When monoclinic O$_{11}$S$_{2}$V$_{2}$ (P2$_{1}$/c, no. 14) is calculated with r2SCAN meta-GGA, the cell volume is 819.0 Å³, the number of atoms in the cell is 60 and the volume per atom is 13.65 Å³.
We ran r2SCAN meta-GGA on cubic intermetallic GdPb$_{3}$ (Pm-3m, no. 221) and found that its volume of the conventional unit cell (Z = 1) is 115.2 Å³ and its volume per atom is 28.80 Å³.